DFT results

Calculations on TaCo6Ti5 (Cmmm) with PBEsol+DMFT yield an electronic specific heat coefficient of 64.72 mJ/(mol K²).